DFT results

## Cr2IrO6 (space group P42/mnm), j: 0.4, double counting: following, bands: pbesol, kelvin: 600
PBEsol+DMFT at 600 K with J = 0.4 eV results
magnetic ions' share of the states at the poorer edge of the gap by DMFT, taken as 0 if there is no gap or a wide band sets it: 0.00 %

## Zn2GaCr3Se8 (space group R-3m), double counting: following, kelvin: 600
r²SCAN+DMFT at 600 K results
magnetic ions' share of the states at the poorer edge of the gap by DMFT, taken as 0 if there is no gap or a wide band sets it: 40 %

## lithium manganese nitride (LiMn2N3) (space group R-3m), double counting: following, bands: pbesol, kelvin: 600
PBEsol+DMFT at 600 K results
magnetic ions' share of the states at the poorer edge of the gap by DMFT, taken as 0 if there is no gap or a wide band sets it: 0.00 %
mean lasting moment of the Mn atoms by DMFT: 1.30 μB

## L12 Mn3Ge
r²SCAN+DMFT at 600 K with a fixed double counting results
magnetic ions' share of the states at the poorer edge of the gap by DMFT, taken as 0 if there is no gap or a wide band sets it: 0.00 %
mean lasting moment of the Mn atoms by DMFT: 2.63 μB

## NaMnAs (space group P4/nmm), double counting: following, kelvin: 600
PBEsol+DMFT at 600 K results
magnetic ions' share of the states at the poorer edge of the gap by DMFT, taken as 0 if there is no gap or a wide band sets it: 26 %

## CsCl-type AlCo, double counting: fixed, bands: pbesol, kelvin: 600
PBEsol+DMFT at 600 K with a fixed double counting results
magnetic ions' share of the states at the poorer edge of the gap by DMFT, taken as 0 if there is no gap or a wide band sets it: 0.00 %

## intermetallic Lu2FeAl3 (space group R-3m)
r²SCAN+DMFT at 600 K with a fixed double counting results
magnetic ions' share of the states at the poorer edge of the gap by DMFT, taken as 0 if there is no gap or a wide band sets it: 0.00 %

## ScFe6Sn6 (space group P6/mmm)
r²SCAN+DMFT at 600 K with a fixed double counting results
magnetic ions' share of the states at the poorer edge of the gap by DMFT, taken as 0 if there is no gap or a wide band sets it: 0.00 %

## CuAl2-type Mn2B, double counting: fixed, bands: pbesol, kelvin: 600
PBEsol+DMFT at 600 K with a fixed double counting results
magnetic ions' share of the states at the poorer edge of the gap by DMFT, taken as 0 if there is no gap or a wide band sets it: 0.00 %

## Ni3Pd4Cu (space group P4mm)
PBEsol+DMFT at 600 K with a fixed double counting results
magnetic ions' share of the states at the poorer edge of the gap by DMFT, taken as 0 if there is no gap or a wide band sets it: 0.00 %

## intermetallic MnGa2 (space group P4/mmm)
r²SCAN+DMFT at 600 K with a fixed double counting results
magnetic ions' share of the states at the poorer edge of the gap by DMFT, taken as 0 if there is no gap or a wide band sets it: 0.00 %
mean lasting moment of the Mn atoms by DMFT: 2.53 μB

## SrNiN (space group Pnma)
PBEsol+DMFT at 600 K with a fixed double counting results
magnetic ions' share of the states at the poorer edge of the gap by DMFT, taken as 0 if there is no gap or a wide band sets it: 0.00 %

## Mn2SiB2 (space group Cmmm)
PBEsol+DMFT at 600 K with a fixed double counting results
magnetic ions' share of the states at the poorer edge of the gap by DMFT, taken as 0 if there is no gap or a wide band sets it: 0.00 %

## Zr6MnRu3Al2O2 (space group Imm2)
PBEsol+DMFT at 600 K with a fixed double counting results
magnetic ions' share of the states at the poorer edge of the gap by DMFT, taken as 0 if there is no gap or a wide band sets it: 0.00 %

## lanthanum cobalt silicide (La2CoSi) (space group R3m)
r²SCAN+DMFT at 600 K with a fixed double counting results
magnetic ions' share of the states at the poorer edge of the gap by DMFT, taken as 0 if there is no gap or a wide band sets it: 0.00 %

## V4AlC3 MAX phase (space group P63/mmc)
PBEsol+DMFT at 600 K with a fixed double counting results
magnetic ions' share of the states at the poorer edge of the gap by DMFT, taken as 0 if there is no gap or a wide band sets it: 0.00 %